Computed values

Within r2SCAN+SOC, CoNi₅ in P6̄m2, hexagonal is found to have a Co orbital moment for magnetization along the c axis of 0.067 μB and a m_L(Co) with spins along the a direction of 0.066 μB. Cr₄MgMnSe₈ in F4̄3m, cubic was studied in r2SCAN+SOC, where its m_L(Mn) with spins along the a direction equals 0.009 μB and its m_L(Cr) with spins along the a direction equals -0.004 μB.